Simulation summary

- Hf2N4Zr (130) in Cmcm, top layer N, then Zr: r²SCAN shift of the outer N atoms toward the vacuum, relative to the slab midplane 0.04 Å
- RhVZn (101) in P4/nmm, top layer a half-occupied layer of Rh, then VZn: r²SCAN shift of the outer Rh atoms toward the vacuum, relative to the slab midplane -0.09 Å
- CaIr2B2 in Fddd, (111) surface, ending in Ca over B: r²SCAN shift of the outer Ca atoms toward the vacuum, relative to the slab midplane -0.04 Å
- Au2LaSi2 (101) in I4/mmm, top layer a half-occupied layer of La, then Au: r²SCAN shift of the outer La atoms toward the vacuum, relative to the slab midplane -0.23 Å
- kravtsovite (Ag2PdS), (100) face, top layer Ag, then PdS: r²SCAN shift of the outer Ag atoms toward the vacuum, relative to the slab midplane -0.29 Å
- FeIr4 (101) in I4/m, top layer a half-occupied layer of Fe, then Ir: r²SCAN shift of the outer Fe atoms toward the vacuum, relative to the slab midplane -0.20 Å
- LaRuSi2 (10-1) in P21/m, top layer La, then Ru: r²SCAN shift of the outer La atoms toward the vacuum, relative to the slab midplane -0.17 Å
- TlTmSe2 in R-3m, (10-14) surface, ending in Se over TlTm: r2SCAN+rVV10 shift of the outer Se atoms toward the vacuum, relative to the slab midplane -0.03 Å
- AsCaCu (10-11) in P63/mmc, top layer a half-occupied layer of Ca, then Cu: r²SCAN shift of the outer Ca atoms toward the vacuum, relative to the slab midplane -0.39 Å
- B2K3Nb3O12 (10-10) in P-62m, top layer a half-occupied layer of O, then K: r²SCAN shift of the outer O atoms toward the vacuum, relative to the slab midplane -0.08 Å
- IrMoTa6 (001) in I4/mmm, top layer a half-occupied layer of MoIr, then 2 Ta: r²SCAN shift of the outer Mo atoms toward the vacuum, relative to the slab midplane -0.25 Å, shift of the outer Ir atoms toward the vacuum, relative to the slab midplane -0.32 Å
- X2-LSO (001) in C2/c, top layer Lu, then O and O: r²SCAN shift of the outer Lu atoms toward the vacuum, relative to the slab midplane -0.47 Å
- B2CCe (10-11) in R-3m, top layer a half-occupied layer of B2C, then Ce: r²SCAN shift of the outer B atoms toward the vacuum, relative to the slab midplane -0.30 Å, shift of the outer C atoms toward the vacuum, relative to the slab midplane 0.02 Å
- Sc2Fe in I4/mmm, (001) surface, ending in Sc over Fe: r²SCAN shift of the outer Sc atoms toward the vacuum, relative to the slab midplane 0.02 Å
- triclinic calcium arsenate fluoride apatite (100), top layer a half-occupied layer of Ca, then 2 O, O and Ca3As3O4F: r²SCAN shift of the outer Ca atoms toward the vacuum, relative to the slab midplane -0.27 Å
- BaSe3Ta (11-20) in P63/mmc, top layer Se, then BaTaSe: r2SCAN+rVV10 shift of the outer Se atoms toward the vacuum, relative to the slab midplane -0.04 Å